Calculations on amorphous Zr76Ni24 with r²SCAN (remark: a learned potential made the glass) yield a Kubo-Greenwood resistivity at room temperature of 155 uOhm cm.
With r²SCAN, we obtain for Zr–Ta glass (66 at.% Zr and 34 at.% Ta) (remark: a learned potential made the glass; some cells are partly ordered) a Kubo-Greenwood resistivity at room temperature of 138 uOhm cm.
Calculations on amorphous Ta66N34 with r²SCAN (remark: a learned potential made the glass; some cells are partly ordered) yield a Kubo-Greenwood resistivity at room temperature of 244 uOhm cm.
With r²SCAN, we obtain for Ni–Ti–Mo glass (54 at.% Ni, 27 at.% Ti and 19 at.% Mo) (remark: a learned potential made the glass) a Kubo-Greenwood resistivity at room temperature of 158 uOhm cm.